DFT results

At the PBEsol+DMFT level, TaNi2B4 (space group Immm) shows an electronic heat capacity coefficient γ of 6.839 mJ/(mol K²). According to r2SCAN, harmonic, at constant volume, CaScMg7Sn (space group P4/mmm) has a harmonic heat capacity at 298 K by r2SCAN of 236 J/(mol K). According to r2SCAN+rVV10, Cs2Rb2ZnAs2 (space group R-3m) has a vibrational entropy (50 K) of 97.3 J/(mol K), a vibrational entropy (100 K) of 191.8 J/(mol K), a vibrational entropy (200 K) of 302.4 J/(mol K), a vibrational entropy (298 K) of 370.3 J/(mol K), a vibrational entropy (600 K) of 490.7 J/(mol K) and a vibrational entropy (1000 K) of 579.6 J/(mol K). At the PBEsol+DMFT level, Hf8Pd4As3P (space group Cm) shows an electronic heat capacity coefficient γ of 20.35 mJ/(mol K²). At the r2SCAN level, Hf2GaAl5 (space group Pbam) shows an energy above hull of 45 meV/atom, a cohesive energy of 4.59 eV/atom, a states at Fermi level of 0.40 per eV per atom, an unenhanced Sommerfeld coefficient of 7.60 mJ/(mol K²), a density of 6.98 g/cm³ and a formation energy with spin-orbit coupling of -0.399 eV/atom. According to r2SCAN, SrIr2 (space group Fd-3m) has an isochoric heat capacity (50 K) of 35.7 J/(mol K), an isochoric heat capacity (100 K) of 59.7 J/(mol K), an isochoric heat capacity (200 K) of 70.5 J/(mol K), an isochoric heat capacity (298 K) of 72.9 J/(mol K), an isochoric heat capacity (600 K) of 74.4 J/(mol K) and an isochoric heat capacity (1000 K) of 74.7 J/(mol K). According to PBEsol+DMFT, Ca2Fe2N3 (space group C2/m) has an electronic heat capacity coefficient γ of 20.328 mJ/(mol K²). According to PBEsol+DMFT, MgLaCoAl2 (space group P4/mmm) has an electronic heat capacity coefficient γ of 3.895 mJ/(mol K²).